Computed values

Compound  Space group  Functional  Remark  Result
CsMg₆Al₅Te₁₄  P1  r²SCAN  -  bulk elastic modulus 25 GPa
WNi₅PtCu₅  Cm  r²SCAN  -  shortest bond length from Pt to its first coordination sphere 2.557 angstrom; longest Pt–neighbour distance in the first coordination sphere 2.635 angstrom
Mn5Sb4  I4/m  r²SCAN  -  Mn 3d partial density of states at the Fermi level per eV per Mn atom 0.22; Sb 5s partial density of states at the Fermi level per eV per Sb atom 0.020; Sb 5p partial density of states at the Fermi level per eV per Sb atom 0.31
SrRu₂Zn₂B  P4/mmm  r²SCAN  -  interband ε2 averaged over 800–2500 nm 29
MnRhCoAl  F4̄3m  LDA  -  net magnetization 1.00 Bohr magnetons per atom
Ba₃YPtRuO₉  C2/m  r2SCAN and HSE06  -  ε(0) 21.7
Cs₂BeSe₂  Cmmm  r2SCAN+rVV10  -  one-dimensional r.m.s. amplitude of vibration of cesium atoms at 298 K 0.197 angstrom; one-dimensional r.m.s. amplitude of vibration of beryllium atoms at 298 K 0.172 angstrom; one-dimensional r.m.s. amplitude of vibration of selenium atoms at 298 K 0.194 angstrom
SrMgPt₂Zn  I4̄m2  r²SCAN  -  calculated bandgap 0.00 eV
K₂UTiTe₄  P2/m  r2SCAN+rVV10  -  magnetisation μ0M 0.18 T
GaAl₂N₂P  P3m1  r²SCAN  doubtful  bulk resistivity at room temperature 35.8 micro-ohm cm
HfMn₂Ga₅  I4/mmm  r²SCAN  -  E_f -0.32 eV per atom
C₁₄H₁₈N₂Ni₂O₁₄  P1̄  r2SCAN+U+rVV10 shifted to the HSE06 gap  -  photon energy at which the direct absorption coefficient reaches 1 μm⁻¹ 4.07 eV; calculated onset–gap separation (E_onset − E_gap) 0.03 eV; photon energy at which the direct absorption coefficient reaches 10 μm⁻¹ 4.78 eV; optical absorption coefficient for vertical transitions at a wavelength of 589 nm 0.00 per μm; maximum theoretical PV efficiency for a 0.5-micrometer-thick absorber (direct absorption only) 0.0 %